Computed values

crystal	space group	theory	result
orthorhombic Al4Ga2La	Cmmm, orthorhombic	DFT (r2SCAN)	mean Bader charge (La) 1.37 e; mean Bader charge (Ga) -1.58 e; mean Bader charge (Al) 0.45 e
monoclinic C10H6N8	P21/c, monoclinic	r2SCAN+rVV10	mean Bader charge (C) 0.67 e; mean Bader charge (H) 0.13 e; mean Bader charge (N) -0.93 e
CaMgIr	P-62m	DFT (r2SCAN)	mean Bader charge (Ca) 1.31 e; mean Bader charge (Mg) 1.46 e; mean Bader charge (Ir) -2.77 e
monoclinic As2O8RaZr	C2/m, monoclinic	DFT (r2SCAN)	mean Bader charge (Ra) 1.75 e; mean Bader charge (Zr) 2.78 e; mean Bader charge (As) 2.86 e; mean Bader charge (O) -1.28 e
cubic FeHf2	Fd-3m, cubic	DFT (r2SCAN)	mean Bader charge (Hf) 0.81 e; mean Bader charge (Fe) -1.61 e
monoclinic CaNi2O4	C2/c, monoclinic	r2SCAN+U	mean Bader charge (Ca) 1.58 e; mean Bader charge (Ni) 1.43 e; mean Bader charge (O) -1.11 e
CaLa3Pd8	R3m	DFT (r2SCAN)	mean Bader charge (Ca) 1.33 e; mean Bader charge (La) 1.41 e; mean Bader charge (Pd) -0.69 e
Ti4PdCu	Cmmm	DFT (r2SCAN)	mean Bader charge (Pd) -1.51 e; mean Bader charge (Cu) -0.94 e
tetragonal Cu2NbNi5	I4/mmm, tetragonal	DFT (r2SCAN)	mean Bader charge (Nb) 1.28 e; mean Bader charge (Ni) -0.26 e; mean Bader charge (Cu) 0.01 e
tetragonal As2FeO8Tl	I-4m2, tetragonal	r2SCAN+U	mean Bader charge (Tl) 1.87 e; mean Bader charge (Fe) 2.04 e; mean Bader charge (As) 2.81 e; mean Bader charge (O) -1.19 e
orthorhombic FeGe2Mg2Ru	Ibam, orthorhombic	DFT (r2SCAN)	mean Bader charge (Mg) 1.59 e; mean Bader charge (Fe) 0.03 e; mean Bader charge (Ru) -0.89 e; mean Bader charge (Ge) -1.16 e
tetragonal HgITl	P4/nmm, tetragonal	r2SCAN+rVV10	mean Bader charge (Tl) 0.57 e; mean Bader charge (Hg) -0.02 e; mean Bader charge (I) -0.54 e
tetragonal Ir2PdTa	P4/mmm, tetragonal	DFT (r2SCAN)	mean Bader charge (Ta) 1.74 e; mean Bader charge (Ir) -0.71 e; mean Bader charge (Pd) -0.32 e
monoclinic BCs3Ge2O7	C2/c, monoclinic	DFT (r2SCAN)	mean Bader charge (Cs) 0.87 e; mean Bader charge (Ge) 2.43 e; mean Bader charge (B) 2.44 e; mean Bader charge (O) -1.41 e
monoclinic C10H8Cl2N2S2Sn	C2/c, monoclinic	r2SCAN+rVV10	mean Bader charge (N) -1.37 e; mean Bader charge (H) 0.09 e; mean Bader charge (Sn) 2.04 e; mean Bader charge (C) 0.17 e; mean Bader charge (S) -0.25 e; mean Bader charge (Cl) -0.62 e
triclinic Li3MnO14P4V	P1, triclinic	r2SCAN+U	mean Bader charge (Li) 0.91 e; mean Bader charge (Mn) 1.61 e; mean Bader charge (V) 2.07 e; mean Bader charge (P) 3.88 e; mean Bader charge (O) -1.57 e
orthorhombic ordered SbTe0.5Se2.5	Cmcm, orthorhombic	r2SCAN+rVV10	mean Bader charge (Sb) 1.02 e; mean Bader charge (Te) 0.81 e; mean Bader charge (Se) -0.57 e
orthorhombic CoMn3Ti4	Pmmm, orthorhombic	DFT (r2SCAN)	mean Bader charge (Ti) 1.14 e; mean Bader charge (Mn) -1.06 e; mean Bader charge (Co) -1.39 e
La2Pt6SiB	I4mm	DFT (r2SCAN)	mean Bader charge (La) 1.72 e; mean Bader charge (Pt) -0.90 e; mean Bader charge (Si) 1.68 e; mean Bader charge (B) 0.29 e
orthorhombic BaHgK2Sb2	Pmc21, orthorhombic	r2SCAN+rVV10	mean Bader charge (K) 0.73 e; mean Bader charge (Ba) 1.29 e; mean Bader charge (Hg) -0.31 e; mean Bader charge (Sb) -1.22 e
monoclinic CuBr2·4H2O	P21/c, monoclinic	r2SCAN+U+rVV10	mean Bader charge (Cu) 1.05 e; mean Bader charge (O) -1.25 e; mean Bader charge (H) 0.64 e; mean Bader charge (Br) -0.59 e
monoclinic GaHf2Te4	C2/m, monoclinic	r2SCAN+rVV10	mean Bader charge (Ga) 0.45 e; mean Bader charge (Hf) 1.74 e; mean Bader charge (Te) -0.98 e
cubic INa3O	Pm-3m, cubic	DFT (r2SCAN)	mean Bader charge (Na) 0.84 e; mean Bader charge (O) -1.62 e; mean Bader charge (I) -0.91 e
MnTi5N6	C2/m	DFT (r2SCAN)	mean Bader charge (Mn) 1.35 e; mean Bader charge (Ti) 1.88 e; mean Bader charge (N) -1.79 e
monoclinic CeMnO6Sr2	P21/c, monoclinic	r2SCAN+U	mean Bader charge (Sr) 1.62 e; mean Bader charge (Ce) 2.30 e; mean Bader charge (Mn) 2.02 e; mean Bader charge (O) -1.26 e
tetragonal MgSi2Th	I41/amd, tetragonal	DFT (r2SCAN)	mean Bader charge (Th) 1.61 e; mean Bader charge (Mg) 1.39 e; mean Bader charge (Si) -1.50 e
monoclinic As2CoO7Zn	P21/c, monoclinic	r2SCAN+U	mean Bader charge (Zn) 1.46 e; mean Bader charge (Co) 1.47 e; mean Bader charge (As) 2.87 e; mean Bader charge (O) -1.24 e
monoclinic Ni3S4Si	C2, monoclinic	DFT (r2SCAN)	mean Bader charge (Ni) 0.62 e; mean Bader charge (Si) 2.56 e; mean Bader charge (S) -1.11 e
tetragonal Al2NbRh3	P4/mmm, tetragonal	DFT (r2SCAN)	mean Bader charge (Nb) 1.12 e; mean Bader charge (Rh) -1.76 e; mean Bader charge (Al) 2.08 e
RbUBS4	P21/m	DFT (r2SCAN)	mean Bader charge (Rb) 0.85 e; mean Bader charge (U) 2.15 e; mean Bader charge (B) 1.56 e; mean Bader charge (S) -1.14 e
orthorhombic F12GeS2	Pnnm, orthorhombic	r2SCAN+rVV10	mean Bader charge (Ge) 2.80 e; mean Bader charge (S) 2.81 e; mean Bader charge (F) -0.70 e
C18H14Cl4CuN4O10	P-1	r2SCAN+rVV10	mean Bader charge (Cu) 1.30 e; mean Bader charge (C) 0.63 e; mean Bader charge (O) -1.20 e; mean Bader charge (N) -1.36 e; mean Bader charge (H) 0.42 e; mean Bader charge (Cl) -0.25 e